Simulation summary

formula, symmetry, method, result
As₄Se₄IBr₃, Cm, r2SCAN+D3(BJ), unit cell volume 664.1 Å³; number of formula units Z 2
Ba₄As₃, I4̄3d, PBEsol, unit cell volume (Z = 4) 950.0 Å³; volume per atom 33.93 Å³
Na2PO8Br, P3, SevenNet-0 (machine-learned potential), unit cell volume (Z = 1) 316.8 Å³; volume per atom 26.40 Å³
In₄NAs₂Sb, I4̄, r²SCAN, conventional cell volume 416.4 Å³; number of atoms in the cell 16